DFT results

Ni₂SnPb₇ in C2, #5 by r2SCAN meta-GGA => average nearest-neighbor distance around Sn (CN = 8) 3.072 Å, average nearest-neighbor distance around Pb (CN = 8) 3.138 Å